CsLaSeTe (R3m) was studied in LDA, where its cell volume (hexagonal axes, Z = 3) equals 441.8 Å³ and its volume per atom equals 36.81 Å³.

Within r2SCAN, Zr2Ti2Co2In5 (P2/m) is found to have a cell volume of 210.3 Å³ and a number of atoms in the cell of 11.

RuIr6Ag3 (P3m1) was studied in r2SCAN, where its cell volume equals 149.7 Å³ and its number of atoms in the cell equals 10.

Hg2Ga2S3Se (Cm) was studied in r²SCAN+rVV10, where its cell volume equals 381.6 Å³ and its number of atoms in the cell equals 16.